Computed values

When C2H8INS in P2_1/c is calculated with r2SCAN+rVV10, the energy above the ground-state hull is 73 meV atom⁻¹, the energy of cohesion is 3.60 eV/atom, the ρ is 2.21 g/cm3 and the ΔE_f with SOC is -0.254 eV/atom.
When Sc3TiIr4 in P4/mmm is calculated with DFT (r2SCAN), the Sc-3d N(E_F) per eV per Sc atom is 0.20, the Ti-3d N(E_F) per eV per Ti atom is 0.74 and the Ir-5d N(E_F) per eV per Ir atom is 0.30.
We ran r2SCAN+rVV10 on C17H16ClN2O2P in P-1 and found that its average volume per atom is 10.2 Å³ per atom.
When TaNb5Ru2 in I4/mmm is calculated with DFT (r2SCAN), the bulk resistivity times mean free path along the axis where the product is largest is 12.2 ×10⁻¹⁶ Ω m².
When La4Co2Pd in I-42d is calculated with DFT (r2SCAN), the mean net atomic charge of La from Bader analysis is 1.06 e, the mean net atomic charge of Co from Bader analysis is -1.42 e and the mean net atomic charge of Pd from Bader analysis is -1.40 e.
When BaGe2O3 in C2/c (at a pressure of 2 GPa) is calculated with hybrid DFT (HSE06), the calculated bandgap is 2.23 eV.
When LaIr4In6 in I-42m is calculated with DFT (r2SCAN), the average volume per atom is 21.9 Å³ per atom.
We ran r2SCAN+SOC on mobile electrons in tungsten oxytetrachloride in I4 and found that its Seebeck coefficient S at T = 600 K and doping concentration 1e+18 cm⁻³ is -720 μV/K, its Seebeck coefficient S at T = 600 K and doping concentration 1e+19 cm⁻³ is -522 μV/K, its Seebeck coefficient S at T = 600 K and doping concentration 1e+20 cm⁻³ is -326 μV/K and its Seebeck coefficient S at T = 600 K and doping concentration 1e+21 cm⁻³ is -141 μV/K.
When Be5Pt in F-43m (-2.4% (001) biaxial strain) is calculated with MS2, the E(ε) − E(0) is 15.69 meV atom⁻¹ and the ⟨σ_∥⟩ (tension positive) is -12.04 GPa.
When Ni8CuAg in P4/m is calculated with DFT-PBEsol, the E_form is 0.11 eV/atom.
We ran DFT (r2SCAN) on Zr2Co2Al in Immm and found that its elastic stiffness constant C44 is 24.1 GPa, its elastic stiffness constant C55 is 51.9 GPa and its elastic stiffness constant C66 is 66.3 GPa.
When Y2Ir4GaSn3 in P-4m2 is calculated with DFT (r2SCAN), the Poisson's ratio ν is 0.44, the ρ is 11.2 g/cm3 and the bulk modulus is 145 GPa.
When Y2Ir5GeB2 in P4/mbm is calculated with DFT (r2SCAN), the E_form is -0.74 eV/atom.
We ran DFT (r2SCAN) on a-SiCaBOx (Si:Ca:B = 64:28:8) (remark: a learned potential made the glass) and found that its low-frequency dielectric constant is 6.169.
When H at an interstitial site in Ba2TiOF6 in Cc (optimal growth conditions for forming the defect) is calculated with r2SCAN with HSE06 band edges (remark: further charges may be stable), the midgap formation energy is -0.52 eV.
When TlPu2I6 in P-31m is calculated with r2SCAN+U, the m(Pu) is 5.31 μ_B and the m(I) is -0.04 μ_B.